First-principles data

Fe-Rh-Al compound FeRh2Al3 (space group P4/mmm) / HSE06 hybrid DFT / unit cell volume 74.90 Å³ / number of atoms in the cell 6 / volume per atom 12.48 Å³
Gd15YCu16O48 (gadolinium yttrium copper oxide) (space group R3) / HSE06 hybrid DFT / unit cell volume (hexagonal axes) 2597 Å³ / number of formula units Z 3 / volume per atom 10.82 Å³
Y3IrO6 (yttrium iridium oxide) (space group R-3) / r2SCAN meta-GGA / unit cell volume (hexagonal axes) 809.4 Å³ / number of formula units Z 6 / volume per atom 13.49 Å³
Zn5S3TeSe (space group P1) / PET-OMat-S+D3(BJ) (machine-learned potential) / unit cell volume 216.3 Å³ / number of formula units Z 1 / volume per atom 21.63 Å³